Computed values

When the Ba-Au-Sn compound BaAu3Sn4 [P4/mmm] is calculated with r²SCAN, the ε2 at 0.5 eV excluding the intraband (Drude) term is 62, the ε2 at 0.75 eV excluding the intraband (Drude) term is 37, the ε2 at 1 eV excluding the intraband (Drude) term is 32, the ε2 at 1.25 eV excluding the intraband (Drude) term is 27, the ε2 at 1.5 eV excluding the intraband (Drude) term is 22 and the ε2 at 2 eV excluding the intraband (Drude) term is 19.
We ran Meep, on r2SCAN+U with the gap of HSE06 on the strontium iron oxide Sr3Fe2O5 [Immm] and found that its WGP ER (λ = 365 nm) is 2.3 dB and its WGP transmission T (λ = 365 nm) is 90 %.